Simulation summary

1. Ba4SnS5 (space group I4): DFT (r2SCAN) (remark: signs depend on the cell's orientation) d33 coefficient for second-harmonic generation 6.49 pm/V, d31 coefficient for second-harmonic generation 3.67 pm/V
2. Cu2ZnSiSe2S2 (space group C2): DFT (r2SCAN) (remark: signs depend on the cell's orientation) d14 coefficient for second-harmonic generation -7.35 pm/V, d23 coefficient for second-harmonic generation -6.15 pm/V, d16 coefficient for second-harmonic generation 5.76 pm/V, d22 coefficient for second-harmonic generation 1.08 pm/V
3. Zr7O11N2 (space group P1): DFT (r2SCAN) (remark: signs depend on the cell's orientation) d11 coefficient for second-harmonic generation -0.61 pm/V, d22 coefficient for second-harmonic generation 0.54 pm/V, d23 coefficient for second-harmonic generation -0.17 pm/V, d16 coefficient for second-harmonic generation 0.03 pm/V
4. rhombohedral Ca3SiO5 (space group R3m): DFT (r2SCAN) (remark: signs depend on the cell's orientation) d33 coefficient for second-harmonic generation -1.17 pm/V, d31 coefficient for second-harmonic generation 0.79 pm/V, d22 coefficient for second-harmonic generation 0.41 pm/V
5. CaZn7O8 (space group P3m1): DFT (r2SCAN) (remark: signs depend on the cell's orientation) d33 coefficient for second-harmonic generation -16.7 pm/V, d31 coefficient for second-harmonic generation 4.42 pm/V, d22 coefficient for second-harmonic generation -1.79 pm/V